Computed values

At the r2SCAN shifted to the HSE06 gap level, RaY2F8 (C2/m) shows a refractive index (589 nm, 39° from c) of 1.55, an index of refraction at 589 nm along a principal axis tilted 31° from a of 1.56 and a refractive index at 589 nm for light polarized along b of 1.57. According to r2SCAN+rVV10 shifted to the HSE06 gap, C4H10SeSn (P21/c) has a refractive index at 589 nm for light polarized along b of 1.80, a refractive index (589 nm, 43° from c) of 1.81 and an index of refraction at 589 nm along a principal axis tilted 37° from a of 1.89. At the r2SCAN shifted to the HSE06 gap level, KCa2PuO6 (R3, No. 146) shows an ordinary refractive index at 589 nm of 2.09 and a RI at 589 nm (along c) of 2.06. According to r2SCAN+rVV10 shifted to the HSE06 gap, Au2SeCl2 (P-1, No. 2) has an index of refraction at 589 nm along a principal axis tilted 41° from a of 3.06, an index of refraction at 33° to the b-axis for a wavelength of 589 nm of 2.27 and a refractive index (589 nm, 36° from c) of 2.91.